First-principles data

Calculations on CaAgZn [C2/m] with OFR2 yield a magnetic moment of 0.00 Bohr magnetons per atom. With DFT (r2SCAN), we obtain for Zn3SnSi2O9 [C2, no. 5] a formation energy per atom of -2.11 eV per atom. Calculations on triclinic CaSi2O5 (at 600 K) with DFT (r2SCAN) yield a lattice thermal conductivity of 3.9 W/(m K), a monoisotopic lattice thermal conductivity of 3.9 W/(m K), a κL at 100 nm grain size of 3.4 W/(m K), a lattice thermal diffusivity αL of 1.1 mm²/s, a constant-volume volumetric heat capacity ρc_v of 3.48 MJ/(m³ K) and an anharmonic phonon line width in % of frequency (heat-capacity-weighted average) of 2.9. Calculations on Sb2Te2Se [P-3m1, no. 164] with r2SCAN+rVV10 yield a calculated density of 6.09 g/cm3, an energy relative to competing phases of -9 meV/atom and an energy of cohesion of 2.83 eV per atom. With SevenNet-0 (machine-learned potential), we obtain for NbNi2 [Cmcm, no. 63] a lowest ω_opt(Γ) (< 0 if imaginary) of 98.79 cm^-1. Calculations on Gd(OH)2Br [P21/m, no. 11] with r2SCAN+rVV10 yield a maximum local spin magnetic moment μ_spin within a sphere of 6.89 Bohr magnetons. With DFT (r2SCAN), we obtain for Y3AlGe3 [Cmcm, no. 63] a density of states at the Fermi level of 0.48 per eV per atom. With DFT (r2SCAN), we obtain for NaIO2F2 [Cmcm] a mean onsite force constant of the sodium atoms of 51 N/m, a mean onsite force constant of the iodine atoms of 649 N/m, a mean onsite force constant of the oxygen atoms of 249 N/m and a mean onsite force constant of the fluorine atoms of 91 N/m. With r2SCAN+rVV10 with HSE06 band edges, we obtain for the Ru(0001)/InS(010) interface (remark: this method failed a lab check: a barrier's change between two metals on one substrate) a barrier height ΦBn of 0.36 eV and a barrier height ΦBp of 1.53 eV. With DFT (r2SCAN), we obtain for Sr2(CN2)F2 [P-3m1, no. 164] an αe of 3.29, an Eb (electron polaron) of 164 meV, an electron polaron mass of 1.3 m0, a Fröhlich electron-phonon coupling parameter for holes of 14.5 and a mean LO phonon frequency ωLO of 47 meV. Calculations on Mg2Zn3SeS4 [I-4m2] with DFT (r2SCAN) yield a highest phonon frequency ω_max of 406 cm^-1, a maximum longitudinal phonon frequency at the Gamma point of 406 cm^-1, a mean phonon frequency of 215 cm^-1, a first-moment Debye temperature of 412 K and a zero-point energy of 40.0 meV/atom. With DFT (r2SCAN), we obtain for AgCu2InS4 [I-42m, no. 121] a shortest Cu–S bond length of 2.27 Å, a shortest Ag–S bond length of 2.48 Å and a shortest In–S bond length of 2.48 Å. Calculations on AgGaSSe [I212121, no. 24] with DFT (PBEsol) yield a lowest ω_opt(Γ) (< 0 if imaginary) of 11.58 cm^-1. Calculations on TiGeO4 [Cmmm, no. 65] with DFT (r2SCAN) yield a mean phonon thermal conductivity κph at a temperature of 300 K of 23.42 W/(m K) and a lattice thermal conductivity (κxx + κyy + κzz)/3 at 300 K with one isotope per element of 23.87 W/(m K). With r2SCAN+U+rVV10, we obtain for Rb3NaV2Cl9 [C2/m, no. 12] an electron effective mass m* of 15.00 m0. With DFT (r2SCAN), we obtain for WCr3 [Fm-3m, no. 225] an ε2^inter(3 eV) of 32 and an ε2^inter(5 eV) of 18. With r2SCAN+rVV10, we obtain for C2H5CuO4P [P21/c, no. 14] a b-axis hole mass mh,b of 6.9 m0, a hole effective mass at 17° from the normal to the ab plane of 27 m0 and an effective mass of holes at 17° to the a-axis of 48 m0. Calculations on Ca2Ti6O11N2 [Cm, no. 8] with DFT (r2SCAN) yield an average QTAIM charge of Ca of 1.66 e, an average QTAIM charge of Ti of 2.25 e, an average QTAIM charge of O of -1.26 e and an average QTAIM charge of N of -1.52 e. With DFT (r2SCAN), we obtain for LaFeGeSi [P21/m] an average spin moment per Fe atom including induced moments of 1.75 Bohr magnetons. Calculations on C22H14N8O14 [P-1] with r2SCAN+rVV10 yield an energy separation ΔE to the next valence band of 0.02 eV. With r2SCAN0, we obtain for Cd5PbSSe5 [R3, no. 146] a computed minimum direct band gap of 2.781 eV. Calculations on Y3In3TiS8 [R-3m, no. 166] with r2SCAN+rVV10 yield an Y-site Vzz of 3.09 ×10²¹ V/m², an yttrium electric field gradient (EFG) asymmetry parameter of 0.36, an In-site Vzz of -3.66 ×10²¹ V/m², an indium electric field gradient (EFG) asymmetry parameter of 0.15, an In quadrupolar coupling magnitude of 68.4 MHz and a highest-frequency In NQR line of 11.4 MHz. Calculations on VSn2O6 [P42/mnm, no. 136] with LAK (remark: not the ground state) yield an orientationally averaged effective hole mass (harmonic average) of 3.710 m0 and a largest atomic spin magnetic moment of 1.003 Bohr magnetons. Calculations on RaAl(BO3)F2 [P-62c, no. 190] with DFT (r2SCAN) yield an average Bader volume of Ra of 26.0 Å3, an average Bader volume of Al of 3.3 Å3, an average Bader volume of B of 1.5 Å3, an average Bader volume of O of 14.7 Å3 and an average Bader volume of F of 13.7 Å3. With r2SCAN+rVV10, we obtain for Tl5PSe4Br2 [Amm2, no. 38] a computed minimum direct band gap with spin-orbit coupling of 1.02 eV. Calculations on CaGe4O9 [C2, no. 5] with DFT (r2SCAN) yield a computed lowest direct bandgap of 4.01 eV. Calculations on a silver interstitial defect (Ag_i) in amorphous InGaZnO4 (mean over sites) with hybrid DFT (HSE06) (remark: this method failed its lab check; a learned potential made the glass; only 1 of 6 sites gave a value) yield a charge-state transition level (+/-) referenced to the VBM of 2.86 eV and a charge-state transition level (+/-) under the CBM of -0.36 eV. Calculations on ZnCo3F8 [C222] with r2SCAN+U shifted to the HSE06 gap yield a refractive index n along [100] at λ = 589 nm of 1.48, a refractive index nb at 589 nm of 1.51 and an index of refraction for c-polarized light (589 nm) of 1.52. With DFT (r2SCAN), we obtain for Cu4In3AlSe8 [P1] an ε(0) of 12.8. Calculations on Pt2Cu3 [C2/m, no. 12] with DFT (r2SCAN) yield a bulk modulus B0 of 203 GPa. With hybrid DFT (HSE06), we obtain for MgFe3Cr8O16 [P-4m2, no. 115] a calculated density of 4.91 g/cm3 and an energy relative to competing phases of 0 meV/atom. Calculations on B19 TiPt [Pmma, no. 51] with vdW-DF3-opt1 (remark: without LO-TO splitting) yield a highest Γ-point phonon frequency of 255 cm^-1.